Calculated properties

formula & symmetry & method & conventional cell volume (Z = 1) [Å³] & volume per atom [Å³] \\
\hline
tetragonal MgGa$_{3}$ & P4/mmm & PBEsol & 70.73 & 17.68 \\